Calculations on orthorhombic Na3CaS2O8F (I222, No. 23) with PBEsol yield a magnetic moment of 0.00 μB/formula unit.
Calculations on tetragonal CoSrGe3 (I4mm, No. 107) with r²SCAN yield a magnetic moment of 0.00 μB/formula unit.
With r²SCAN, we obtain for Li7Co8C32O32I (R3m) a magnetic moment of 0.00 μB/formula unit.
With HSE06, we obtain for CsPbF3 (R3c) a magnetic moment of 0.00 μB/formula unit.
With r²SCAN, we obtain for cubic Al8Co4Ti3 (Fm-3m, No. 225) a magnetic moment of 0.00 μB/formula unit.
Calculations on rhombohedral HgK4As2 (R-3m, No. 166) with r²SCAN yield a magnetic moment of 0.00 μB/formula unit.
Calculations on K3Mo10O30 (C2/m) with r2SCAN+U yield a magnetic moment of 1.00 μB/formula unit.
Calculations on LiBi(CO3)2 (Pmn21) with r²SCAN yield a magnetic moment of 0.00 μB/formula unit.